Calculated properties

Crystal; Symmetry; System; Functional; Average volume per atom [Å³ per atom]
Cu₂GaAlS₄; I4̄, tetragonal; -1.5% [110] uniaxial strain; HSE06; 18.6
Cs₂GeI₄; I4/mmm, tetragonal; -; PET-OMAD-S (machine-learned potential); 45.2